DFT results

Formula	Symmetry	Functional	Result
alpha-NaFeO2-type SrHfN2	R-3m	r2SCANh	unit-cell volume (hexagonal axes) 170.6 Å³; number of formula units Z 3
Br2Ca6HN3	P-3m1	r²SCAN	unit cell volume (12 atoms) 226.4 Å³
ClOYb	R-3m	HSE06+D3(BJ)	cell volume (hexagonal axes, Z = 6) 322.8 Å³
BaIn2MgZn	I-4m2	r²SCAN	unit cell volume 277.4 Å³; number of formula units Z 2; volume per atom 27.74 Å³
I4InNaO12	P2_1/c	r2SCAN+rVV10	unit cell volume 534.2 Å³; number of atoms in the cell 36
rhombohedral Sb2Te3	-	HSEsol	unit cell volume (hexagonal axes) 476.2 Å³; number of atoms in the cell 15
Hf5N9Y3	Cm	r²SCAN	unit cell volume 456.6 Å³; number of formula units Z 2; volume per atom 13.43 Å³
NbY	R-3m	PET-OMAD-S (machine-learned potential)	unit cell volume (hexagonal axes, 6 atoms) 134.5 Å³
ilmenite-type GeMgO3	R-3	revPBE+D3(BJ)	unit cell volume (hexagonal axes, Z = 6) 299.0 Å³
Rb2PbSnBi2	P3m1	r2SCAN+rVV10	unit-cell volume (6 atoms) 244.4 Å³
GaN7Sc4Y2	I4mm	GGA-PBEsol	unit cell volume (Z = 2) 337.0 Å³; volume per atom 12.04 Å³
Ag2AlBSe4	I-4	HSE	volume of the conventional unit cell 349.9 Å³; number of atoms in the cell 16
Ca16PtSi7O32	P1	r²SCAN	unit cell volume 776.2 Å³; number of formula units Z 1
AlCoSb2Se6	Pmn2_1	r2SCAN+rVV10	unit cell volume (20 atoms) 452.4 Å³
Ni6Cu5Al	Immm	EAM (force field)	volume of the unit cell 278.3 Å³; number of formula units Z 2
CsNaHgF6	P312	r2SCAN+SOC	unit-cell volume (9 atoms) 188.7 Å³; volume per atom 20.97 Å³
GaIn2	I4/mmm	GGA-PBEsol	cell volume V (Z = 2) 136.5 Å³; volume per atom 22.75 Å³
CrB-type ScSi	Cmcm	AM05	unit-cell volume 140.8 Å³; number of atoms in the cell 8
Ag2Al3La	P6/mmm	r²SCAN	unit cell volume 119.1 Å³; number of atoms in the cell 6; volume per atom 19.85 Å³
Be5CaP4	P2/m	r²SCAN	cell volume 292.6 Å³; number of formula units Z 2
CsMgTe3Y	Cmcm	r²SCAN	unit cell volume 922.3 Å³; number of formula units Z 4; volume per atom 38.43 Å³
Au2SbTl	P4/mmm	optB88-vdW	cell volume 100.1 Å³; number of atoms in the cell 4
CdS4Zn3	P3m1	PET-OMat-S (machine-learned potential)	unit-cell volume 172.9 Å³; number of formula units Z 1
zinc blende CSi	-	PET-OMAD-S (machine-learned potential)	cell volume 82.76 Å³; number of atoms in the cell 8